Simulation summary

| crystal | symmetry | theory | result |
|---|---|---|---|
| gallium tin oxide Ga4SnO8 | C2/m, no. 12 | r2SCAN | F_vib including zero-point energy at 50 K 72 meV/atom; F_vib including zero-point energy at 100 K 71 meV/atom; F_vib including zero-point energy at 200 K 64 meV/atom; F_vib including zero-point energy at 298 K 49 meV/atom; F_vib including zero-point energy at 600 K -30 meV/atom; F_vib including zero-point energy at 1000 K -189 meV/atom |
| Zn5Te4S | Imm2, no. 44 | r2SCAN+rVV10 | F_vib including zero-point energy at 50 K 26 meV/atom; F_vib including zero-point energy at 100 K 20 meV/atom; F_vib including zero-point energy at 298 K -39 meV/atom; F_vib including zero-point energy at 600 K -189 meV/atom; F_vib including zero-point energy at 1000 K -448 meV/atom |
| Zn2Sn2As3N | C2 | r2SCAN | F_vib including zero-point energy at 50 K 36 meV/atom; F_vib including zero-point energy at 100 K 32 meV/atom; F_vib including zero-point energy at 200 K 13 meV/atom; F_vib including zero-point energy at 298 K -16 meV/atom; F_vib including zero-point energy at 600 K -146 meV/atom; F_vib including zero-point energy at 1000 K -377 meV/atom |
| InAlSe3 | Cmc21 | r2SCAN+rVV10 | F_vib including zero-point energy at 50 K 30 meV/atom; F_vib including zero-point energy at 100 K 25 meV/atom; F_vib including zero-point energy at 200 K 4 meV/atom; F_vib including zero-point energy at 298 K -28 meV/atom; F_vib including zero-point energy at 600 K -170 meV/atom; F_vib including zero-point energy at 1000 K -417 meV/atom |